DFT results

## LaFeGe2 (space group Cmmm)
r2SCAN results
mean Bader basin volume (La): 22.3 Å³
mean Bader basin volume (Fe): 14.0 Å³
mean Bader basin volume (Ge): 22.4 Å³

## Rb3Y2PuTe6 (space group C2/m)
r²SCAN+rVV10 results
mean Bader basin volume (Rb): 29.7 Å³
mean Bader basin volume (Y): 16.7 Å³
mean Bader basin volume (Pu): 23.5 Å³
mean Bader basin volume (Te): 50.4 Å³

## Tl3HBr4 (space group Pmn21)
r²SCAN+rVV10 results
mean Bader basin volume (Tl): 31.7 Å³
mean Bader basin volume (H): 3.8 Å³
mean Bader basin volume (Br): 36.3 Å³

## Ca3CoO6 (space group C2)
r²SCAN+U results
mean Bader basin volume (Ca): 11.5 Å³
mean Bader basin volume (Co): 6.3 Å³
mean Bader basin volume (O): 14.2 Å³

## VF3·3H2O (space group R3m)
r²SCAN+U+rVV10 results
mean Bader basin volume (V): 7.8 Å³
mean Bader basin volume (O): 16.6 Å³
mean Bader basin volume (H): 1.4 Å³
mean Bader basin volume (F): 15.3 Å³

## CaMg2Ag2Sn2 (space group R-3m)
r2SCAN results
mean Bader basin volume (Ca): 16.0 Å³
mean Bader basin volume (Mg): 6.9 Å³
mean Bader basin volume (Ag): 27.2 Å³
mean Bader basin volume (Sn): 38.7 Å³

## W2Cr3Si (space group R-3m)
r2SCAN results
mean Bader basin volume (W): 16.2 Å³
mean Bader basin volume (Cr): 10.4 Å³
mean Bader basin volume (Si): 13.6 Å³

## Sr2AgZn7 (space group P-4m2)
r2SCAN results
mean Bader basin volume (Sr): 19.4 Å³
mean Bader basin volume (Ag): 23.7 Å³
mean Bader basin volume (Zn): 20.2 Å³

## Hf2Ni2Sb (space group P4/mbm)
r2SCAN results
mean Bader basin volume (Hf): 14.1 Å³
mean Bader basin volume (Ni): 15.8 Å³
mean Bader basin volume (Sb): 24.0 Å³

## Ti3RhN (space group Cmcm)
r2SCAN results
mean Bader basin volume (Ti): 10.4 Å³
mean Bader basin volume (Rh): 24.2 Å³
mean Bader basin volume (N): 11.4 Å³

## Ba3AuSn3 (space group C2/m)
r2SCAN results
mean Bader basin volume (Ba): 31.1 Å³
mean Bader basin volume (Au): 34.1 Å³
mean Bader basin volume (Sn): 41.9 Å³

## Sr4SbAt5 (space group C2/m)
r²SCAN+rVV10 results
mean Bader basin volume (Sr): 21.3 Å³
mean Bader basin volume (Sb): 57.2 Å³
mean Bader basin volume (At): 61.2 Å³

## NbO(AsO4) (space group Pna21)
r2SCAN results
mean Bader basin volume (Nb): 8.9 Å³
mean Bader basin volume (As): 7.8 Å³
mean Bader basin volume (O): 16.8 Å³

## brannerite UTi2O6
r²SCAN+U results
mean Bader basin volume (U): 16.6 Å³
mean Bader basin volume (Ti): 6.9 Å³
mean Bader basin volume (O): 13.8 Å³

## TiZn5 (space group Cmmm)
r2SCAN results
mean Bader basin volume (Ti): 11.2 Å³
mean Bader basin volume (Zn): 15.1 Å³

## K6CoS4 (space group P63mc)
r²SCAN+rVV10 results
mean Bader basin volume (K): 22.0 Å³
mean Bader basin volume (Co): 13.4 Å³
mean Bader basin volume (S): 38.3 Å³

## K2Au2ThTe4 (space group C2/m)
r²SCAN+rVV10 results
mean Bader basin volume (K): 22.4 Å³
mean Bader basin volume (Au): 27.1 Å³
mean Bader basin volume (Th): 22.7 Å³
mean Bader basin volume (Te): 42.4 Å³

## C9H15NO4 (space group P-1)
r²SCAN+rVV10 results
mean Bader basin volume (C): 7.8 Å³
mean Bader basin volume (H): 5.9 Å³
mean Bader basin volume (O): 15.9 Å³
mean Bader basin volume (N): 8.5 Å³

## Tl3AcSb2Te6 (space group C2/m)
r²SCAN+rVV10 results
mean Bader basin volume (Tl): 32.3 Å³
mean Bader basin volume (Ac): 27.6 Å³
mean Bader basin volume (Sb): 26.0 Å³
mean Bader basin volume (Te): 41.6 Å³

## BaBeH4 (space group P42/nmc)
r2SCAN results
mean Bader basin volume (Ba): 26.6 Å³
mean Bader basin volume (Be): 2.2 Å³
mean Bader basin volume (H): 12.1 Å³

## FrRa2Co2F9 (space group R3m)
r²SCAN+U results
mean Bader basin volume (Fr): 31.0 Å³
mean Bader basin volume (Ra): 26.3 Å³
mean Bader basin volume (Co): 9.3 Å³
mean Bader basin volume (F): 13.8 Å³

## CaYNi2P2 (space group P-3m1)
r2SCAN results
mean Bader basin volume (Ca): 13.1 Å³
mean Bader basin volume (Y): 14.3 Å³
mean Bader basin volume (Ni): 15.7 Å³
mean Bader basin volume (P): 22.3 Å³

## D019 Ni3Sn
r2SCAN results
mean Bader basin volume (Ni): 11.7 Å³
mean Bader basin volume (Sn): 15.2 Å³

## Ca2Cu4GaSn3 (space group P-4m2)
r2SCAN results
mean Bader basin volume (Ca): 14.6 Å³
mean Bader basin volume (Cu): 18.0 Å³
mean Bader basin volume (Ga): 20.0 Å³
mean Bader basin volume (Sn): 26.3 Å³